[r2SCAN with HSE06 band edges] CuZn2InSe4 in I-42m, Sn on In's site: number of unpaired spins in charge state +1 = 0.00, number of unpaired spins in charge state 0 = 1
[r²SCAN] La8CoPd2 in C2/m (remark: metallic, and in good metals electrons carry most of the heat): B/G = 2.03, longitudinal sound velocity v_L = 2.73 km s⁻¹, shear-wave speed c_s = 1.49 km s⁻¹, average sound velocity = 1.66 km s⁻¹, Debye characteristic temperature = 156 K, minimum lattice thermal conductivity κ_min = 0.32 W/m-K
[r2SCAN and HSE06] NH4GdP4O12 in C2/c: maximum polar-mode LO frequency ω_LO = 3381 cm⁻¹
[r²SCAN] ZrNi15In4 in P4/mmm: nearest-neighbour bond length d(Ni–In) = 2.61 Å, shortest Ni–Ni distance = 2.61 Å, nearest-neighbour bond length d(Zr–Ni) = 2.62 Å
[r²SCAN] FeCo2Pt in I4/mmm: Drude plasma frequency = 6.27 eV, rms band velocity at the Fermi level = 5.09 ×10⁵ m/s, product of electrical resistivity ρ and carrier mean free path λ = 8.22 ×10⁻¹⁶ Ω m², smallest intraband plasma frequency = 6.07 eV, largest principal value of ω_p = 6.64 eV, resistivity–mean free path product along the best axis = 7.06 ×10⁻¹⁶ Ω m²
[r2SCAN+rVV10] amorphous Hf55Sc25Al20 oxynitride with 50% N (remark: a learned potential made the glass): density ρ = 7.32 g/cm3
[r2SCAN+rVV10] C13H16ClN5O3PtS in P-1: number of 5d electrons per platinum atom in filled states = 8.5, occupied Pt 5d band centre relative to the VBM = -1.43 eV, number of 2p electrons per carbon atom in filled states = 2.8, occupied C 2p band centre relative to the VBM = -5.10 eV, number of 2p electrons per oxygen atom in filled states = 4.5, occupied O 2p band centre relative to the VBM = -3.49 eV
[r²SCAN] HfRh4 in I4/m: Drude plasma frequency = 3.72 eV, rms band velocity at the Fermi level = 3.31 ×10⁵ m/s, product of electrical resistivity ρ and carrier mean free path λ = 12.9 ×10⁻¹⁶ Ω m², smallest intraband plasma frequency = 3.62 eV, largest principal value of ω_p = 3.92 eV, resistivity–mean free path product along the best axis = 11.5 ×10⁻¹⁶ Ω m²
[r²SCAN] magnesite (MgCO3) in R-3c (remark: of the electrons alone, at long wavelengths): refractive index = 1.63, birefringence Δn = 0.177 [experimental value: refractive index 1.65 (magnesite, at 589 nm, mean of the principal indices), size of the birefringence 0.191 (magnesite, at 589 nm, uniaxial negative)]
[r2SCAN + spin-orbit coupling] N2H3I3 in P2_1/m: r2SCAN-calculated gap including spin-orbit effects = 0.86 eV
[r²SCAN] PrTmS3 in P2_1/m (remark: 4f levels left out): E above hull = 8 meV/atom, density ρ = 5.86 g/cm3
[r²SCAN] Ca4TlPbN2 in Amm2: number of 6p electrons per lead atom in filled states = 3.0, centre of gravity of the occupied Pb 6p states with respect to the Fermi energy = -1.82 eV, number of 2p electrons per nitrogen atom in filled states = 4.8, centre of gravity of the occupied N 2p states with respect to the Fermi energy = -1.46 eV
[r2SCAN+rVV10 with HSE06 band edges] Cd4SeS3 in Pmn21, Se on Cd's site, site 4b at 0.24 0.66 0.98, in the growth that favours it most (remark: further charges may be stable): ΔE_f(q = +2) with the Fermi energy at the VBM = 0.75 eV, ΔE_f(q = +1) with the Fermi energy at the VBM = 1.05 eV, ΔE_f(q = 0) with the Fermi energy at the VBM = 1.73 eV, ΔE_f(q = -1) with the Fermi energy at the VBM = 3.56 eV, ΔE_f(q = -2) with the Fermi energy at the VBM = 5.35 eV
[r²SCAN] Ba2Ca3Sn4 in P2_1/c: V/N = 35 Å³ per atom
[r2SCAN+rVV10] Pt3I8 in P4_12_12: E above hull = 0.0 meV/atom, cohesive energy (E_coh) = 2.91 eV per atom, density ρ = 7.29 g/cm3, E_form (SOC) = -0.151 eV per atom
[r²SCAN] ZrTi2N4 in Cmcm: electronic density of states at the Fermi level N(E_F) = 0.061 per eV per atom